Calculated properties

* ordered ZnSn0.5Si0.5P2 (I-4, no. 82): PBEsol CBM effective mass 0.39 m_e
* Mg4AuSn intermetallic (R-3m, no. 166), Ga atom occupying a Mg lattice site (Ga_{Mg}) (10-fold site), 1 of 16 replaced: vdW-DF-cx (remark: doubtful: it includes the strain energy of another functional's geometry) substitution energy 0.15 eV
* YGaAl2 (P4/mmm): HSE06 calculated band gap 0.00 eV
* Mg5Zn12Ga2 intermetallic (C2/m, no. 12): r2SCAN cell volume per atom 16.8 Å³/atom
* IPr3S8Si2 (C2/c, no. 15): r2SCAN formation energy per atom -1.69 eV per atom
* calcium platinum oxide Ca2Pt3O8 (R-3m, no. 166), La atom occupying a Ca lattice site (La_{Ca}): r²SCAN with HSE06 band edges (remark: further charges may be stable) unpaired electron number in the q = +1 state 0.00, unpaired electron number in the q = 0 state 1
* Ta4NbMo3 intermetallic (Pmmm, no. 47), neutral antisite Nb on the Ta sublattice (Nb_{Ta}) (next to 6 Mo, 2 Nb and 6 Ta), 32-atom supercell, referenced to the pure elements: HSE06 (remark: doubtful: it includes the strain energy of another functional's geometry) energy of formation 0.11 eV
* Cs2MnAuBr6 (I4/mmm): r²SCAN+U+rVV10 absolute value of the nuclear quadrupole coupling constant of manganese 49.4 MHz, highest Mn NQR frequency 14.8 MHz